DFT results

When Ca9Sn3N2 (space group P-3m1, trigonal) is calculated with DFT-r2SCAN, the ΔE_hull is 0.0 meV atom⁻¹, the cohesive energy is 3.64 eV per atom, the electronic DOS g(E_F) is 0.47 per eV per atom, the unrenormalised electronic heat capacity coefficient is 15.7 mJ/(mol K²), the density is 3.44 g/cc and the E_form (SOC) is -0.922 eV per atom.